* R-3m Sr3P2O8(0001) on Cmcm BaPdS2(110): r2SCAN+rVV10 with HSE06 band edges valence offset (film less substrate) -2.54 eV, conduction offset (film less substrate) 3.79 eV
* Au2Cu (Fmmm), I4/mmm site ordering: r2SCAN density of states within about 0.4 eV of the Fermi level 0.272 states/eV per atom
* LiGaAs4 (P4_1): r2SCANh calculated least direct gap 1.81 eV, calculated band gap with spin-orbit coupling 1.71 eV, density 4.40 g/cm³, energy above competing phases 54 meV/atom
* TiPdPtGa (F-43m): r2SCAN lowest optical phonon at the zone centre (negative if imaginary) 51.78 cm⁻¹
* Np(BH4)4 (P42/nmc): r2SCAN+rVV10 energy above hull 51 meV/atom, cohesive energy 3.39 eV/atom, density 2.37 g/cm³, formation energy with spin-orbit coupling -0.177 eV/atom [expt.: density = 2.23 g/cm³]
* bcc Nb(110) on an orthorhombic InPO4(112) substrate: r2SCAN+rVV10 shortest distance across 2.18 Å, interface dipole -0.393 eV
* Ru4RhNi (P3m1), 7.5 GPa: HSE06 calculated band gap 0.00 eV
* CaZr2F10 (C2/c): r2SCAN bulk over shear modulus 2.25, longitudinal sound speed 4.64 km/s, transverse sound speed 2.45 km/s, mean sound speed 2.74 km/s, Debye temperature 336 K, minimum lattice thermal conductivity 0.90 W/(m K)
* CaPdF4 (I4/mcm): r2SCAN with spin–orbit coupling (remark: The undoped crystal's own electrons and holes change the coefficient by 10 μV/K or more up to 10¹⁹ per cm³ at 900 K, and the second set's often at heavier doping and lower temperature too. Those values, of which some even have their sign reversed, hang on the gap, and on giving electrons and holes the same relaxation time. r2SCAN usually makes a gap too narrow. HSE06 gives these bands a gap of 3.42 eV; The holes are so heavy that they may hop rather than move in bands, which the calculation assumes) undoped conductivity over relaxation time (a, 900 K) 0.0015 ×10¹⁸ per Ω m s, undoped conductivity over relaxation time (c, 900 K) 0.0049 ×10¹⁸ per Ω m s
* cubic ScAl3(110)/tetragonal Th2N2Te(103): r2SCAN+rVV10 with HSE06 band edges (remark: this method failed a lab check: a barrier's change between two metals on one substrate) electron barrier 0.54 eV, hole barrier 1.50 eV
* YCoP (P6_3/mmc): r2SCAN reflectance (450 nm) 33 %, reflectance (550 nm) 50 %, reflectance (633 nm) 59 %, reflectance (650 nm) 60 %
* CaAgSbTe3 (P2_1/m), Co incorporated on the Sb sublattice: r2SCAN+rVV10 with HSE06 band edges (remark: further charges may be stable) unpaired electrons (charge -1) 3, unpaired electrons (charge -2) 2
* TiCoNiIn (F-43m): r2SCAN interband ε2 (0.5 eV) 11, interband ε2 (0.75 eV) 11, interband ε2 (1 eV) 17, interband ε2 (1.25 eV) 20, interband ε2 (1.5 eV) 25, interband ε2 (2 eV) 22
* thorium(IV) nitride (R-3m), (0001)-oriented surface, N-terminated, with Th beneath, from the bulk band edges: HSE06 surface ionization energy 4.86 eV
* GaN3 (P-43m): HSE06 volume 84.4 Å³ per atom
* cubic TiC(100) on a monoclinic LuNbO4(110) substrate: r2SCAN+rVV10 shortest distance across 2.12 Å, interface dipole 1.20 eV
* MgInUCl6 (P-31c): r2SCAN+U distance to the next valence band of its spin 0.00 eV, distance to the valence top of the other spin 1.63 eV
* MgBe2S3 (Cc), (010)-oriented surface, MgBeS-terminated, with S beneath: r2SCAN surface energy 0.65 J/m²
* thallium arsenic selenide (R3m), 1.5 GPa: r2SCAN lowest optical phonon at the zone centre (negative if imaginary) 18.70 cm⁻¹, mean lattice thermal conductivity at 300 K 0.263 W/(m K), lattice thermal conductivity across the c axis at 300 K 0.267 W/(m K), lattice thermal conductivity along the c axis at 300 K 0.255 W/(m K), mean lattice thermal conductivity at 300 K with a single isotope of each element 0.263 W/(m K) [expt.: Tl3AsSe3 (hexagonal, R3m) at ambient pressure: thermal conductivity = 0.35 W/(m K) (single crystal, 300 K)]
* CuCrTe4 (P2/m): r2SCAN+rVV10 quadrupole coupling size (Cr) 3.15 MHz, highest NQR line (Cr) 1.60 MHz
* NbPd6Au (P4/mmm), (111)-oriented surface: r2SCAN surface energy 1.83 J/m²
* MgSi2 (P42/mnm): HSE06 calculated band gap 0.00 eV
* NaAc3Se4 (Cmmm): r2SCAN+rVV10 bulk modulus 55 GPa
* C6H2O2F4 (P21/c): r2SCAN+rVV10 shifted to the HSE06 gap refractive index at 589 nm (at 19° from c) 1.57, refractive index at 589 nm (along b) 1.69, refractive index at 589 nm (at 37° from a) 1.89